CsTlTcFCl5 (Imm2) / r2SCAN (remark: doubtful: the cell and its end members may not have kept one structure) / energy of mixing from Cs2TcFCl5 and Tl2TcFCl5 in the I4mm structure 9.261 meV/atom